Q: What does PET-OMAD-S (machine-learned potential) give for In2SnTe (Pmn2_1)?
A: The unit cell volume is 285.8 Å³ and the number of formula units Z is 2.

Task: estimate the r2SCAN+U result for AgCrVO4 (Pmmn).
Answer: unit cell volume 716.2 Å³ and number of atoms in the cell 56

Task: estimate the rigid-ion Morse (force field) result for MgSiO3 (C2/m).
Answer: unit cell volume (Z = 4) 189.9 Å³ and volume per atom 9.497 Å³

Q: What does r²SCAN give for Ho(TeO3)Cl (Pnma)?
A: The unit cell volume is 462.7 Å³ and the number of formula units Z is 4.

Q: What does PBEsol give for NaCsClI (P4/mmm)?
A: The unit cell volume is 170.7 Å³ and the number of formula units Z is 1.

Task: estimate the PBE result for perovskite-type RbNbO3 (Amm2).
Answer: unit cell volume (Z = 2) 145.8 Å³

Task: estimate the SOGGA result for TiS2 (I4_1/amd).
Answer: unit cell volume 220.7 Å³, number of atoms in the cell 12 and volume per atom 18.39 Å³

Q: What does LDA give for SnTe2 (P6_3mc)?
A: The unit cell volume (Z = 2) is 179.9 Å³.

Q: What does r2SCAN+rVV10 give for La3Ge2Cl3 (C2/m)?
A: The unit cell volume is 887.4 Å³ and the number of formula units Z is 4.

Q: What does r²SCAN give for CdS2O7 (C2/c)?
A: The unit cell volume is 581.6 Å³ and the number of formula units Z is 4.

Task: estimate the BEEF-vdW result for SrAuSb (P-6m2).
Answer: unit cell volume 267.2 Å³ and number of formula units Z 3

Task: estimate the PBEsol result for Ni3Fe (I4/mmm).
Answer: unit cell volume 84.70 Å³, number of atoms in the cell 8 and volume per atom 10.59 Å³

Task: estimate the AM05 result for HgIn4Sb4S (R3m).
Answer: unit cell volume (hexagonal axes) 996.7 Å³ and number of atoms in the cell 30

Q: What does PBEsol give for Mn2Rh3Ge (P63/mmc) (remark: not the ground state)?
A: The unit cell volume is 175.9 Å³ and the number of formula units Z is 2.

Task: estimate the r2SCAN+rVV10 result for Cs5NpO5 (C2/m).
Answer: unit cell volume (22 atoms) 661.8 Å³

Q: What does PBEsol give for Sc3MgRu2 (P4/mmm)?
A: The unit cell volume is 110.5 Å³ and the number of atoms in the cell is 6.